DFT results

NaZrHO2 [No. 99] was studied in r²SCAN+rVV10, where its volume of the unit cell (Z = 1) equals 66.85 Å³. Na2Ga2SeTe3 [No. 42] was studied in SevenNet-l3i5 (machine-learned potential), where its cell volume equals 903.1 Å³, its number of formula units Z equals 4 and its volume per atom equals 28.22 Å³. PbMgSe2 [P-6m2] was studied in rev-vdW-DF2, where its volume of the unit cell (8 atoms) equals 266.6 Å³. ZrRuNiMg [No. 216] was studied in r2SCAN meta-GGA, where its volume of the unit cell equals 248.4 Å³ and its number of atoms in the cell equals 16. Within SevenNet-l3i5 (machine-learned potential), CsRbSnF6 [No. 156] is found to have a unit cell volume (9 atoms) of 175.1 Å³. Within HISS, YHfTiIr2 [No. 22] is found to have a unit-cell volume of 406.6 Å³ and a number of atoms in the cell of 20. CrMn2AlB4 [Pmmm] was studied in r2SCAN meta-GGA, where its cell volume V (8 atoms) equals 66.29 Å³ and its volume per atom equals 8.286 Å³. HfTa2CN2 [No. 107] was studied in r2SCAN meta-GGA, where its volume of the conventional unit cell (12 atoms) equals 134.3 Å³ and its volume per atom equals 11.19 Å³. Within SevenNet-0 (machine-learned potential), Pb2LaTaO6 [No. 38] is found to have a unit cell volume of 369.7 Å³ and a number of atoms in the cell of 20. Within r²SCAN+rVV10, C4H3RuO4P [No. 9] is found to have a unit-cell volume (Z = 4) of 731.9 Å³. Within DFT (PBEsol), ruthenium metal is found to have a volume of the conventional unit cell (2 atoms) of 26.62 Å³. Within r²SCAN+rVV10, CsAgBr2 [No. 119] is found to have a conventional cell volume (Z = 2) of 270.1 Å³. Within PET-OMAD-S (machine-learned potential), Ge6SSe2Te3 [C2] is found to have a conventional cell volume (Z = 2) of 572.5 Å³. Li2PtAl [F-43m] was studied in PET-OMAD-S (machine-learned potential), where its cell volume equals 215.1 Å³ and its number of formula units Z equals 4. Within r2SCAN meta-GGA, TiTa13C7 [No. 143] is found to have a unit cell volume (Z = 1) of 288.8 Å³. Cu2Be3O4 [No. 166] was studied in r²SCAN+U, where its unit cell volume (hexagonal axes) equals 476.3 Å³ and its number of formula units Z equals 6.